formula; space group; case; method; result
orthorhombic Fe1 Ru2 Ta3; Cmmm; -; DFT (r2SCAN); "modulus of rigidity (G) 87 GPa; Young modulus 234 GPa"
orthorhombic Co1 Sc1 Zr2 (100); Pnma; 12.3 Å thick; hybrid DFT (HSE06); calculated electronic band gap 0.0 eV
rhombohedral C1 Hf2 N1; R3m; boron substitutional on carbon, 1-in-7 replacement; MACE-MPA-0 (machine-learned potential); substitution energy E_sub 1.5 eV
hexagonal Ca1 Ga2 Sn2 Sr1; P63/mmc; -; DFT (r2SCAN); calculated band gap with SOC 0.00 eV